First-principles data

BeCd₂Zn₂Te₅ (No. 44); DFT-PBEsol; unit cell volume 580.2 Å³; number of atoms in the cell 20
ZrAsP (No. 129); DFT-r2SCAN; unit cell volume 107.3 Å³; number of formula units Z 2
SrCd2As2 (P-3m1); DFT-r2SCAN; unit cell volume 129.3 Å³; number of atoms in the cell 5; volume per atom 25.87 Å³
hcp silver (No. 194); SCC-DFTB (tight binding); unit cell volume 38.59 Å³; number of atoms in the cell 2; volume per atom 19.30 Å³